First-principles data

SrGe2O5 in C2/c, electrons / r²SCAN+SOC / Seebeck coefficient at 900 K and a carrier concentration of 1e+18 cm⁻³ -503 μV/K / Seebeck coefficient at 900 K and a carrier concentration of 1e+19 cm⁻³ -308 μV/K / Seebeck coefficient at 900 K and a carrier concentration of 1e+20 cm⁻³ -132 μV/K
Ca2VN3 in C2/c, holes / HSE06+SOC / Seebeck coefficient at 900 K and a carrier concentration of 1e+18 cm⁻³ 767 μV/K / Seebeck coefficient at 900 K and a carrier concentration of 1e+19 cm⁻³ 568 μV/K / Seebeck coefficient at 900 K and a carrier concentration of 1e+20 cm⁻³ 371 μV/K / Seebeck coefficient at 900 K and a carrier concentration of 1e+21 cm⁻³ 177 μV/K
YScF6 in Fm-3m, holes / HSE06+SOC / Seebeck coefficient at 900 K and a carrier concentration of 1e+18 cm⁻³ 900 μV/K / Seebeck coefficient at 900 K and a carrier concentration of 1e+19 cm⁻³ 702 μV/K / Seebeck coefficient at 900 K and a carrier concentration of 1e+20 cm⁻³ 504 μV/K / Seebeck coefficient at 900 K and a carrier concentration of 1e+21 cm⁻³ 305 μV/K
LaP3O9 in C222_1, holes / r²SCAN+SOC / Seebeck coefficient at 900 K and a carrier concentration of 1e+18 cm⁻³ 791 μV/K / Seebeck coefficient at 900 K and a carrier concentration of 1e+19 cm⁻³ 592 μV/K / Seebeck coefficient at 900 K and a carrier concentration of 1e+20 cm⁻³ 393 μV/K / Seebeck coefficient at 900 K and a carrier concentration of 1e+21 cm⁻³ 190 μV/K
CaIn2P2 in R-3m, holes / HSE06+SOC / Seebeck coefficient at 900 K and a carrier concentration of 1e+18 cm⁻³ 506 μV/K / Seebeck coefficient at 900 K and a carrier concentration of 1e+19 cm⁻³ 313 μV/K / Seebeck coefficient at 900 K and a carrier concentration of 1e+20 cm⁻³ 136 μV/K
Mg(IO3)2 in P2_1, holes / HSE06+SOC (remark: The holes are so heavy that they may hop rather than move in bands, which the calculation assumes) / Seebeck coefficient at 900 K and a carrier concentration of 1e+18 cm⁻³ 848 μV/K / Seebeck coefficient at 900 K and a carrier concentration of 1e+19 cm⁻³ 650 μV/K / Seebeck coefficient at 900 K and a carrier concentration of 1e+20 cm⁻³ 451 μV/K / Seebeck coefficient at 900 K and a carrier concentration of 1e+21 cm⁻³ 254 μV/K
C4H12F2Ga2N2O8P2 in P-1, holes / r²SCAN+SOC (remark: The holes are so heavy that they may hop rather than move in bands, which the calculation assumes) / Seebeck coefficient at 900 K and a carrier concentration of 1e+18 cm⁻³ 832 μV/K / Seebeck coefficient at 900 K and a carrier concentration of 1e+19 cm⁻³ 633 μV/K / Seebeck coefficient at 900 K and a carrier concentration of 1e+20 cm⁻³ 435 μV/K / Seebeck coefficient at 900 K and a carrier concentration of 1e+21 cm⁻³ 235 μV/K
beta-NaGaO2, holes / HSE06+SOC / Seebeck coefficient at 900 K and a carrier concentration of 1e+18 cm⁻³ 856 μV/K / Seebeck coefficient at 900 K and a carrier concentration of 1e+19 cm⁻³ 658 μV/K / Seebeck coefficient at 900 K and a carrier concentration of 1e+20 cm⁻³ 460 μV/K / Seebeck coefficient at 900 K and a carrier concentration of 1e+21 cm⁻³ 266 μV/K
Ba2(NO3)(OH)3 in P-62m, n-type carriers / HSE06+SOC (remark: The electrons are so heavy that they may hop rather than move in bands, which the calculation assumes) / Seebeck coefficient at 900 K and a carrier concentration of 1e+18 cm⁻³ -791 μV/K / Seebeck coefficient at 900 K and a carrier concentration of 1e+19 cm⁻³ -592 μV/K / Seebeck coefficient at 900 K and a carrier concentration of 1e+20 cm⁻³ -394 μV/K / Seebeck coefficient at 900 K and a carrier concentration of 1e+21 cm⁻³ -195 μV/K
Cu2ZrSe3 in C2/m, n-type carriers / HSE06+SOC / Seebeck coefficient at 900 K and a carrier concentration of 1e+18 cm⁻³ -586 μV/K / Seebeck coefficient at 900 K and a carrier concentration of 1e+19 cm⁻³ -437 μV/K / Seebeck coefficient at 900 K and a carrier concentration of 1e+20 cm⁻³ -243 μV/K / Seebeck coefficient at 900 K and a carrier concentration of 1e+21 cm⁻³ -67 μV/K
Ba(PF6)2 in P-4m2, holes / r²SCAN+SOC (remark: The holes are so heavy that they may hop rather than move in bands, which the calculation assumes) / Seebeck coefficient at 900 K and a carrier concentration of 1e+18 cm⁻³ 879 μV/K / Seebeck coefficient at 900 K and a carrier concentration of 1e+19 cm⁻³ 681 μV/K / Seebeck coefficient at 900 K and a carrier concentration of 1e+20 cm⁻³ 482 μV/K / Seebeck coefficient at 900 K and a carrier concentration of 1e+21 cm⁻³ 283 μV/K
InAlP2 in P-4m2, electrons / r²SCAN+SOC / Seebeck coefficient at 900 K and a carrier concentration of 1e+18 cm⁻³ -661 μV/K / Seebeck coefficient at 900 K and a carrier concentration of 1e+19 cm⁻³ -464 μV/K / Seebeck coefficient at 900 K and a carrier concentration of 1e+20 cm⁻³ -273 μV/K / Seebeck coefficient at 900 K and a carrier concentration of 1e+21 cm⁻³ -119 μV/K